First-principles data

When Ba3O4Pb [C2/m] is calculated with r²SCAN, the electrons per atom (filled shells, O 2p) is 5.2 and the band centre from the valence band top (filled shells, O 2p) is -1.85 eV.
When Ge2Ir2U [P4/nmm] is calculated with r²SCAN, the electrons per atom (filled shells, U 6d) is 2.6, the band centre from the Fermi level (filled shells, U 6d) is -3.22 eV, the electrons per atom (filled shells, U 5f) is 3.0, the band centre from the Fermi level (filled shells, U 5f) is -0.58 eV, the electrons per atom (filled shells, Ir 5d) is 8.0 and the band centre from the Fermi level (filled shells, Ir 5d) is -3.21 eV.
We ran r²SCAN on CaMg2Rh3O8 [R3m] and found that its electrons per atom (filled shells, Rh 4d) is 7.2, its band centre from the Fermi level (filled shells, Rh 4d) is -2.60 eV, its electrons per atom (filled shells, O 2p) is 5.1 and its band centre from the Fermi level (filled shells, O 2p) is -4.10 eV.
We ran r²SCAN on As4Cu2Fe2Sr3 [P2/c] and found that its electrons per atom (filled shells, Fe 3d) is 6.6, its band centre from the Fermi level (filled shells, Fe 3d) is -3.28 eV, its electrons per atom (filled shells, Cu 3d) is 9.8, its band centre from the Fermi level (filled shells, Cu 3d) is -3.17 eV, its electrons per atom (filled shells, As 4s) is 1.7 and its band centre from the Fermi level (filled shells, As 4s) is -11.17 eV.
We ran r²SCAN+U on BaCr3La3O12Ti [Pmmm] and found that its electrons per atom (filled shells, Cr 3d) is 4.1, its band centre from the valence band top (filled shells, Cr 3d) is -2.45 eV, its electrons per atom (filled shells, Ti 3d) is 1.9, its band centre from the valence band top (filled shells, Ti 3d) is -4.43 eV, its electrons per atom (filled shells, O 2p) is 5.0 and its band centre from the valence band top (filled shells, O 2p) is -3.36 eV.
We ran r²SCAN+rVV10 on Pb2(HF2)F3 [Cmcm] and found that its electrons per atom (filled shells, F 2p) is 5.6 and its band centre from the valence band top (filled shells, F 2p) is -2.96 eV.
When Nb12Pd3In [Pmmm] is calculated with r²SCAN, the electrons per atom (filled shells, In 5p) is 2.3 and the band centre from the Fermi level (filled shells, In 5p) is -2.89 eV.
We ran r²SCAN on Cu3ScZr [C2/m] and found that its electrons per atom (filled shells, Sc 3d) is 1.9, its band centre from the Fermi level (filled shells, Sc 3d) is -1.98 eV, its electrons per atom (filled shells, Zr 4d) is 3.3, its band centre from the Fermi level (filled shells, Zr 4d) is -2.18 eV, its electrons per atom (filled shells, Cu 3d) is 9.7 and its band centre from the Fermi level (filled shells, Cu 3d) is -3.56 eV.
We ran r²SCAN on CrKNaO4 [P3m1] and found that its electrons per atom (filled shells, K 3p) is 6.0, its band centre from the valence band top (filled shells, K 3p) is -10.91 eV, its electrons per atom (filled shells, Cr 3d) is 3.9, its band centre from the valence band top (filled shells, Cr 3d) is -3.37 eV, its electrons per atom (filled shells, O 2p) is 4.8 and its band centre from the valence band top (filled shells, O 2p) is -1.74 eV.
We ran r²SCAN+U on KNpO3 [Pnma] and found that its electrons per atom (filled shells, K 3p) is 6.0, its band centre from the valence band top (filled shells, K 3p) is -12.91 eV, its electrons per atom (filled shells, Np 6d) is 1.6, its band centre from the valence band top (filled shells, Np 6d) is -3.85 eV, its electrons per atom (filled shells, Np 5f) is 3.6 and its band centre from the valence band top (filled shells, Np 5f) is -1.64 eV.
When KRbS4Sb2 [C2] is calculated with r²SCAN+rVV10, the electrons per atom (filled shells, Rb 4p) is 6.0, the band centre from the valence band top (filled shells, Rb 4p) is -10.20 eV, the electrons per atom (filled shells, K 3p) is 6.0, the band centre from the valence band top (filled shells, K 3p) is -13.29 eV, the electrons per atom (filled shells, Sb 5s) is 1.8 and the band centre from the valence band top (filled shells, Sb 5s) is -8.31 eV.
We ran r²SCAN on Cu3Zn2 [Fdd2] and found that its electrons per atom (filled shells, Cu 3d) is 9.8, its band centre from the Fermi level (filled shells, Cu 3d) is -3.18 eV, its electrons per atom (filled shells, Zn 3d) is 10 and its band centre from the Fermi level (filled shells, Zn 3d) is -7.61 eV.
When O17Rb4Si4U3 [C2/m] is calculated with r²SCAN+U, the electrons per atom (filled shells, Si 3p) is 0.9, the band centre from the valence band top (filled shells, Si 3p) is -6.27 eV, the electrons per atom (filled shells, O 2p) is 4.9 and the band centre from the valence band top (filled shells, O 2p) is -4.56 eV.
When SrCa3Al8 [R3m] is calculated with r²SCAN, the electrons per atom (filled shells, Al 3p) is 2.5 and the band centre from the Fermi level (filled shells, Al 3p) is -2.70 eV.
When AsP4Y [P2_1/m] is calculated with r²SCAN, the electrons per atom (filled shells, Y 4d) is 1.8, the band centre from the valence band top (filled shells, Y 4d) is -2.49 eV, the electrons per atom (filled shells, As 4s) is 1.7, the band centre from the valence band top (filled shells, As 4s) is -10.33 eV, the electrons per atom (filled shells, As 4p) is 3.5 and the band centre from the valence band top (filled shells, As 4p) is -2.77 eV.
We ran r²SCAN on BaCuN4Pu2 [Cmcm] and found that its electrons per atom (filled shells, Ba 5p) is 5.9, its band centre from the Fermi level (filled shells, Ba 5p) is -12.83 eV, its electrons per atom (filled shells, Cu 3d) is 9.4, its band centre from the Fermi level (filled shells, Cu 3d) is -3.09 eV, its electrons per atom (filled shells, Pu 6d) is 1.7 and its band centre from the Fermi level (filled shells, Pu 6d) is -3.26 eV.
When La2LuS3 [P-3m1] is calculated with r²SCAN, the electrons per atom (filled shells, S 3p) is 4.5 and the band centre from the Fermi level (filled shells, S 3p) is -5.02 eV.
When CrRh6V [P4/mmm] is calculated with r²SCAN, the electrons per atom (filled shells, V 3d) is 3.7, the band centre from the Fermi level (filled shells, V 3d) is -2.34 eV, the electrons per atom (filled shells, Cr 3d) is 4.9, the band centre from the Fermi level (filled shells, Cr 3d) is -2.28 eV, the electrons per atom (filled shells, Rh 4d) is 8.2 and the band centre from the Fermi level (filled shells, Rh 4d) is -3.10 eV.
When Mg6Rh2Ag [P-3m1] is calculated with r²SCAN, the electrons per atom (filled shells, Rh 4d) is 9.0, the band centre from the Fermi level (filled shells, Rh 4d) is -2.06 eV, the electrons per atom (filled shells, Ag 4d) is 9.9 and the band centre from the Fermi level (filled shells, Ag 4d) is -5.72 eV.
We ran r²SCAN on Ir2MgSc4Zn [R-3m] and found that its electrons per atom (filled shells, Sc 3d) is 2.0, its band centre from the Fermi level (filled shells, Sc 3d) is -2.11 eV, its electrons per atom (filled shells, Ir 5d) is 8.1, its band centre from the Fermi level (filled shells, Ir 5d) is -2.81 eV, its electrons per atom (filled shells, Zn 3d) is 9.9 and its band centre from the Fermi level (filled shells, Zn 3d) is -7.45 eV.
When YNi4Si [Cmmm] is calculated with r²SCAN, the electrons per atom (filled shells, Y 4d) is 2.2, the band centre from the Fermi level (filled shells, Y 4d) is -2.90 eV, the electrons per atom (filled shells, Ni 3d) is 8.9, the band centre from the Fermi level (filled shells, Ni 3d) is -2.05 eV, the electrons per atom (filled shells, Si 3p) is 3.2 and the band centre from the Fermi level (filled shells, Si 3p) is -4.39 eV.
When Ni3RhSn4Sr2 [P-4m2] is calculated with r²SCAN, the electrons per atom (filled shells, Ni 3d) is 9.0, the band centre from the Fermi level (filled shells, Ni 3d) is -1.66 eV, the electrons per atom (filled shells, Rh 4d) is 8.6, the band centre from the Fermi level (filled shells, Rh 4d) is -2.39 eV, the electrons per atom (filled shells, Sn 5s) is 1.5 and the band centre from the Fermi level (filled shells, Sn 5s) is -7.61 eV.
When CaK3Np2O9 [P3m1] is calculated with r²SCAN+U, the electrons per atom (filled shells, O 2p) is 4.7 and the band centre from the valence band top (filled shells, O 2p) is -1.89 eV.
When AlNbVO6 [P42nm] is calculated with r²SCAN+U, the electrons per atom (filled shells, Al 3p) is 0.6, the band centre from the valence band top (filled shells, Al 3p) is -4.93 eV, the electrons per atom (filled shells, Nb 4d) is 2.4, the band centre from the valence band top (filled shells, Nb 4d) is -4.70 eV, the electrons per atom (filled shells, V 3d) is 2.9 and the band centre from the valence band top (filled shells, V 3d) is -3.12 eV.